Computed values

| Crystal | Space group | Theory | Remark | Result |
|---|---|---|---|---|
| orthorhombic HgCd3S3Se | Amm2 | MS0 | - | cell volume V 424.6 Å³; number of atoms in the cell 16 |
| rhombohedral NaSbTe2 | R-3m | PET-OMat-S (machine-learned potential) | - | cell volume V (hexagonal axes) 389.0 Å³; number of atoms in the cell 12 |
| monoclinic antimony arsenide | C2/m | r²SCAN+rVV10 | - | cell volume V 219.0 Å³; number of atoms in the cell 8 |
| trigonal Sb2Se | P-3m1 | r²SCAN+rVV10 | - | cell volume V 261.1 Å³; number of formula units Z 3 |
| Li2RhF6 | P42/mnm | DFT (PBE) | - | cell volume V (Z = 2) 204.5 Å³ |
| monoclinic arsenic trisulfide | C2/m | DFT-LDA | doubtful: it relaxed to a cell whose proportions differ from the given one's by over 8% | cell volume V (Z = 4) 391.4 Å³; volume per atom 19.57 Å³ |
| orthorhombic Pb2AcNaS4 | Fmmm | r2SCAN meta-GGA | - | cell volume V 857.3 Å³; number of atoms in the cell 32; volume per atom 26.79 Å³ |
| orthorhombic Hg4PbSe5 | Imm2 | DFT (PBEsol) | - | cell volume V (20 atoms) 611.8 Å³; volume per atom 30.59 Å³ |